Simulation summary

- CrMn2Fe6 [C2/m, no. 12]: DFT (r2SCAN) mean Bader effective charge QB of Cr 0.41 e, mean Bader effective charge QB of Mn 0.20 e, mean Bader effective charge QB of Fe -0.13 e
- TlAsCl4 [P21/c]: r2SCAN+rVV10 mean Bader effective charge QB of Tl 0.76 e, mean Bader effective charge QB of As 1.37 e, mean Bader effective charge QB of Cl -0.53 e
- Sc4RhCu2In [R-3m]: DFT (r2SCAN) mean Bader effective charge QB of Sc 1.49 e, mean Bader effective charge QB of Rh -2.27 e, mean Bader effective charge QB of Cu -1.19 e, mean Bader effective charge QB of In -1.31 e
- SrScAs [P4/nmm]: r2SCAN+rVV10 mean Bader effective charge QB of Sr 1.12 e, mean Bader effective charge QB of Sc 1.18 e, mean Bader effective charge QB of As -2.30 e